PBEsol run on MgSc3B8 (magnesium scandium boride) in #191 (remark: doubtful) finished: C12 = 54.76 GPa